Compound; Symmetry; Method; Remark; Result
ordered Ga0.5Al0.5Sb; R3m; PET-OMat-S (machine-learned potential); -; "volume of the unit cell (hexagonal axes) 361.5 Å³; number of atoms in the cell 12"
4H-silver; P63/mmc; EAM (force field); -; cell volume V (4 atoms) 68.41 Å³
silica (SiO2); Fd-3m; GGA-PBEsol; -; "volume of the unit cell 408.5 Å³; number of formula units Z 8"
YInAl2N4; Pmmm; PET-MAD-S 1.6 (machine-learned potential); -; unit cell volume (Z = 1) 90.29 Å³
ZnBe3ReN5; P21; r2SCAN+rVV10; -; "volume of the unit cell 190.2 Å³; number of formula units Z 2"
hollandite-type KMn4O8; -; GGA-PBEsol; -; "unit cell volume (Z = 2) 264.2 Å³; volume per atom 10.16 Å³"
Zr2CuSb3; P-4m2; r²SCAN; -; "volume of the conventional unit cell 133.1 Å³; number of atoms in the cell 6"
AgAl; Pmmn; MACE-MPA-0 (machine-learned potential); -; "unit cell volume 67.00 Å³; number of atoms in the cell 4; volume per atom 16.75 Å³"
wurtzite indium nitride; P63mc; GFN1-xTB (tight binding); -; unit cell volume (Z = 2) 69.67 Å³
rhombohedral bismuth triiodide; -; BEEF-vdW; -; "volume of the conventional unit cell (hexagonal axes, Z = 6) 1193 Å³; volume per atom 49.69 Å³"
CuPt-ordered Ga2SbAs; R3m; GGA-PBEsol; -; "volume of the unit cell (hexagonal axes) 307.1 Å³; number of formula units Z 3; volume per atom 25.59 Å³"
Li3H3I2ClBr3; Cm; DFT-LDA; -; "cell volume 518.3 Å³; number of formula units Z 2; volume per atom 21.59 Å³"
NbVAu8; Cmmm; r²SCAN; -; cell volume (20 atoms) 345.1 Å³
C16H8MnN10O4; P21/c; r2SCAN+rVV10; -; "unit cell volume 950.8 Å³; number of formula units Z 2; volume per atom 12.19 Å³"
Y17FeMo6O36; P1; r2SCAN+U; -; conventional cell volume (Z = 1) 841.8 Å³
SrRh2O6; P-31m; HSE; doubtful; "volume of the conventional unit cell (9 atoms) 123.6 Å³; volume per atom 13.73 Å³"
Hf3Au4Sn4; I-42m; r²SCAN; -; unit-cell volume (22 atoms) 527.6 Å³
fcc nickel; -; LAK; -; "cell volume V 44.62 Å³; number of atoms in the cell 4"
La2Pd5Si; I4mm; r²SCAN; -; "volume of the unit cell 332.2 Å³; number of formula units Z 2"
Er5Bi3; Pnma; r2SCAN+rVV10; -; "unit-cell volume 892.5 Å³; number of formula units Z 4"
TiFe2Si2; Pbcm; r²SCAN; -; "cell volume 246.8 Å³; number of atoms in the cell 20"
C7H5IO2; P21; r2SCAN+rVV10+SOC; -; "volume of the conventional unit cell 346.1 Å³; number of atoms in the cell 30; volume per atom 11.54 Å³"
TiPd2Cd; P4/mmm; GGA-PBEsol; -; "unit cell volume 64.42 Å³; number of atoms in the cell 4"
Cu2Se; Pn-3m; HSE; -; "unit cell volume (6 atoms) 144.5 Å³; volume per atom 24.08 Å³"